Calculated properties

r²SCAN run on BaSrLuFeO6 (F-43m) finished: volume per atom = 13.1 Å³ per atom
rVV10 run on Zr3S3Se2Te (P3m1), (0001) in-plane biaxial strain of -1.6% finished: frequency of the lowest Γ-point optical mode (negative values denote imaginary frequencies) = 22.01 1/cm
r2SCAN+rVV10 run on Sm2(Se2O5)2(SeO3) (P2_1/c) finished: effective mass of holes at 4° to the a-axis = 5.1 m_e, hole mass along the b-axis = 5.5 m_e, hole effective mass at 4 degrees from the direction perpendicular to the ab plane = 12 m_e
r2SCAN+rVV10 run on Pnma Ba3GeO(010) on P63/mmc TlInS2(10-10) finished: interface separation energy = 1.06 J/m2, shortest distance across the interface = 2.34 Å
r2SCAN+rVV10 run on C15H11I2MnN3 (C2/c) finished: principal EFG component V_zz at the Mn site = 4.79 ×10²¹ V/m², quadrupole asymmetry parameter for manganese = 0.45, absolute value of eQV_zz/h at the manganese nucleus = 38.2 MHz, maximum manganese nuclear quadrupole resonance (NQR) frequency = 11.1 MHz, principal EFG component V_zz at the I site = 20.3 ×10²¹ V/m², quadrupole asymmetry parameter for iodine = 0.24
vdW-DF3-opt1 run on Ba2Cd3AgGe4 (C222) finished: heat of formation = -0.42 eV atom⁻¹
r2SCAN+rVV10 run on K4Sr2SnP4 (Cc) finished: average K Bader charge = 0.74 e, average Sr Bader charge = 1.43 e, average Sn Bader charge = 0.80 e, average P Bader charge = -1.65 e
r2SCAN shifted to the HSE06 gap run on CaLaON (Pbcm) finished: calculated excess of the optical onset over the energy gap = 0.42 eV, optical absorption edge at 10 μm⁻¹ (direct transitions only) = 3.18 eV, absorption coefficient at 589 nm from direct transitions = 0.055 per μm, ideal solar cell efficiency for a 0.5 μm thick absorber with direct absorption only = 12.3 %
PBEsol+DMFT run on Mn3C (trimanganese carbide) (Pnma) finished: largest screened d-shell local moment in the paramagnetic phase = 0.541 Bohr magnetons, instantaneous d-shell moment (maximum over sites) = 2.049 Bohr magnetons, effective mass enhancement = 1.538
r²SCAN run on AlN (P42/mnm), at 600 K finished: κ_L = 94 W/m·K, monoisotopic lattice thermal conductivity = 94 W/m·K, lattice thermal conductivity at a grain size of 100 nm = 47 W/m·K, thermal diffusivity of the lattice = 29 mm²/s, ρc_v = 3.30 MJ/(m³ K), anharmonic phonon linewidth as a percentage of phonon frequency (weighted by heat capacity) = 0.60
r²SCAN run on VMoCr2 (P4/mmm) finished: V 3d PDOS at E_F (states/eV/V atom) = 0.42, Mo 4d PDOS at E_F (states/eV/Mo atom) = 0.26, Cr 3d PDOS at E_F (states/eV/Cr atom) = 0.34
HSE run on Au(H5O2)(NO3)4·H2O (C2/c) finished: calculated band gap = 3.89 eV